DFT results

Compound & Space group & Method & Result \\
\hline
HgBa$_{2}$Ge & Fm-3m, no. 225 & DFT-PBEsol & volume of the unit cell (Z = 4) 522.4 Å³; volume per atom 32.65 Å³ \\
Co$_{4}$NiS$_{8}$ & F-43m, no. 216 & DFT (r2SCAN) & cell volume (52 atoms) 808.6 Å³; volume per atom 15.55 Å³ \\
Co$_{6}$Fe & R-3, no. 148 & r2SCAN+rVV10 & cell volume (hexagonal axes, 21 atoms) 226.8 Å³ \\
B$_{5}$C$_{2}$N$_{5}$ & P3m1, no. 156 & DFT (r2SCAN) & unit cell volume (12 atoms) 70.32 Å³ \\
YIrP & P-6m2 & hybrid DFT (HSE06) & unit cell volume (Z = 1) 56.21 Å³ \\
δ-WN & P-6m2, no. 187 & DFT-PBEsol & unit-cell volume (2 atoms) 20.20 Å³ \\
Ta$_{6}$CN$_{5}$ & P-31m, no. 162 & SCAN+rVV10 & cell volume V (Z = 1) 126.3 Å³; volume per atom 10.53 Å³ \\
MgZn5O6 & P3m1 & revPBE+D3(BJ) & cell volume 145.3 Å³; number of atoms in the cell 12; volume per atom 12.10 Å³ \\
PbGe$_{9}$ & I-4m2, no. 119 & r2SCAN+rVV10 & conventional cell volume 484.0 Å³; number of atoms in the cell 20 \\
tetragonal Mo$_{2}$B & - & SevenNet-l3i5 (machine-learned potential) & unit cell volume (Z = 4) 147.9 Å³; volume per atom 12.32 Å³ \\
SnSiGe2 & P3m1 & hybrid DFT (HSE06) & unit cell volume (12 atoms) 299.1 Å³ \\
WCuCl$_{6}$ & R3, no. 146 & r2SCAN+rVV10 & volume of the unit cell (hexagonal axes, Z = 3) 558.5 Å³; volume per atom 23.27 Å³ \\
GeTe$_{2}$O$_{6}$ & P2$_{1}$/c, no. 14 & HSE06+D3 & conventional cell volume (18 atoms) 261.0 Å³ \\
ordered BaS$_{0.5}$Se$_{0.5}$ & R-3m, no. 166 & DFT (r2SCAN) & unit cell volume (hexagonal axes) 418.2 Å³; number of atoms in the cell 12 \\
NaHgSb & P4/nmm & DFT (r2SCAN) & cell volume (6 atoms) 166.6 Å³ \\
rock-salt AgBr & Fm-3m & PBEsol+D3 & volume of the conventional unit cell 177.5 Å³; number of atoms in the cell 8 \\